Calculated properties

With r2SCAN, we obtain for SrPbAc2O6 in R3 an in-plane (ab) electron effective mass of 0.59 m0 and an electron effective mass me* along the c direction of 0.54 m0.
With r2SCAN+rVV10, we obtain for Cs4USe5 in I4 (temperature: 300 K) a median free path of the heat carriers of 9.5 nm, a median group velocity of heat-carrying phonons of 1.0 km s⁻¹ and a median phonon lifetime (heat-carrying modes) of 7.9 ps.